DFT results

Compound	Symmetry	Functional	Total magnetic moment [μB per formula unit]
orthorhombic Be1 S2 Zn1	Pca21, #29	HSE06	0.00
Sr(OH)2·H2O	Pmc21	r2SCAN+rVV10	0.00
Cs3ScBr6	R-3	rev-vdW-DF2	0.00
rhombohedral Cu4 Se4 Ti1	R3m, #160	HSE06	0.00